Formula & Symmetry & Functional & Result \\
\hline
Zn$_{2}$SO & P3m1, #156 & MACE-MPA-0 (machine-learned potential) & volume of the unit cell (4 atoms) 63.76 Å³ \\
TaRe$_{3}$ & P4/nmm, #129 & DFT (PBEsol) & volume of the unit cell (Z = 2) 122.5 Å³ \\
KZnP & P63/mmc & DFT (r2SCAN) & volume of the unit cell (Z = 2) 144.9 Å³ \\
4H-copper & - & vdW-DF2 & volume of the unit cell 51.90 Å³; number of atoms in the cell 4 \\